Calculated properties

crystal; functional; remark; result
body-centered tetragonal In(101) on top of tetragonal Pt3Ge(101); r2SCAN+rVV10; -; "ideal work of separation (W_sep) 2.42 J m-2; closest atomic contact across the interface 2.72 Å; work function of In minus that of Pt3Ge -1.44 eV"
cubic ZrRh3(100) on top of tetragonal Cu2ZnGeSe4(001); r2SCAN+rVV10; this method failed a lab check: work of separation; ideal work of separation (W_sep) 2.40 J m-2
hexagonal Sr(10-10) on top of orthorhombic PtSi(011); r2SCAN+rVV10; -; "ideal work of separation (W_sep) 2.26 J m-2; closest atomic contact across the interface 2.96 Å; work function of Sr minus that of PtSi -2.36 eV"
pyrite-type PdAs2(100) on top of tetragonal SnO(001); r2SCAN+rVV10; this method failed a lab check: work of separation; ideal work of separation (W_sep) 0.62 J m-2
R-3m RbHoO2(10-14) on I41/a CaZnF4(112); r2SCAN+rVV10; -; "ideal work of separation (W_sep) 0.99 J m-2; closest atomic contact across the interface 1.91 Å; interfacial dipole energy -2.91 eV"
orthorhombic CrSBr(001) on top of orthorhombic Si2N2O(110); r2SCAN+rVV10; -; "ideal work of separation (W_sep) 0.278 J m-2; closest atomic contact across the interface 2.73 Å; interfacial dipole energy -1.00 eV"
orthorhombic Sr2Ge(001) on top of monoclinic TaON(100); r2SCAN+rVV10; -; "ideal work of separation (W_sep) 1.22 J m-2; closest atomic contact across the interface 2.36 Å; interfacial dipole energy -2.73 eV"
cubic PbSe(111) on top of hexagonal WS2(0001); r2SCAN+rVV10; -; "ideal work of separation (W_sep) 0.26 J m-2; closest atomic contact across the interface 3.26 Å; interfacial dipole energy -0.44 eV"
trigonal Nd2O2S(0001) on top of tetragonal CuGaSe2(101); r2SCAN+rVV10; -; "ideal work of separation (W_sep) 0.488 J m-2; closest atomic contact across the interface 1.93 Å"
hexagonal Pd2Ge(10-10) on top of hexagonal Sc5Si3(10-11); r2SCAN+rVV10; -; "ideal work of separation (W_sep) 3.56 J m-2; closest atomic contact across the interface 2.40 Å; work function of Pd2Ge minus that of Sc5Si3 1.23 eV"
cubic YbHg(110) on top of rhombohedral Sb2Te2Se(0001); r2SCAN+rVV10; this method failed a lab check: work of separation; ideal work of separation (W_sep) 0.97 J m-2
α2-Ti3Al(0001) on top of ε-ZnO2H2(010); r2SCAN+rVV10; this method failed a lab check: work of separation; ideal work of separation (W_sep) 2.63 J m-2
MAX-phase Ti2AlN(0001) on top of orthorhombic Ba3P4(010); r2SCAN+rVV10; this method failed a lab check: work of separation; ideal work of separation (W_sep) 2.75 J m-2
Au(111) on O-ended PtCoO2(0001) (delafossite structure); r2SCAN+rVV10; -; "separation work 1.72 J m-2; Wad (capped at 2γ_metal) 1.72 J m-2; interfacial spacing d 2.27 Å"
P42/mnm TaO2(110) on Im-3m W(110); r2SCAN+rVV10; -; "ideal work of separation (W_sep) 2.97 J m-2; closest atomic contact across the interface 2.00 Å; work function of TaO2 minus that of W -1.12 eV"
I4/mcm Ta2B(001) on Fm-3m TiN(100); r2SCAN+rVV10; -; "ideal work of separation (W_sep) 3.77 J m-2; closest atomic contact across the interface 2.19 Å; work function of Ta2B minus that of TiN 2.05 eV"
In(101)/W-terminated tungsten carbide-type WC(0001) interface; r2SCAN+rVV10; -; "separation work 2.85 J m-2; Wad (capped at 2γ_metal) 1.03 J m-2; equilibrium wetting angle θeq 0 degrees; interfacial spacing d 2.44 Å"
tetragonal CuAl2(110) on top of fcc Pd(111); r2SCAN+rVV10; -; "ideal work of separation (W_sep) 4.77 J m-2; closest atomic contact across the interface 2.42 Å; work function of CuAl2 minus that of Pd -0.83 eV"
tetragonal Ti5Si4(101) on top of hexagonal TaSi2(10-10); r2SCAN+rVV10; -; "ideal work of separation (W_sep) 3.60 J m-2; closest atomic contact across the interface 2.36 Å; work function of Ti5Si4 minus that of TaSi2 0.64 eV"
tetragonal TiH2(101) on top of cubic BAs(110); r2SCAN+rVV10; this method failed a lab check: work of separation; ideal work of separation (W_sep) 1.34 J m-2
mullite-type Bi2Al4O9(100) on top of tetragonal AlInP2(112) [zincblende (110)]; r2SCAN+rVV10; -; "ideal work of separation (W_sep) 0.87 J m-2; closest atomic contact across the interface 1.78 Å; interfacial dipole energy -2.48 eV"
Pt(001) on YF3(010) (β-YF3 structure); r2SCAN+rVV10; this method failed a lab check: a work of adhesion's change between two substrates; "separation work 0.450 J m-2; Wad (capped at 2γ_metal) 0.449 J m-2; equilibrium wetting angle θeq 145 degrees"
trigonal Ag2F(10-10) on top of rhombohedral CuGaO2(01-12); r2SCAN+rVV10; this method failed a lab check: work of separation; ideal work of separation (W_sep) 1.59 J m-2
rhombohedral PdCoO2(01-12) on top of cubic KZnF3(110); r2SCAN+rVV10; this method failed a lab check: work of separation; ideal work of separation (W_sep) 0.733 J m-2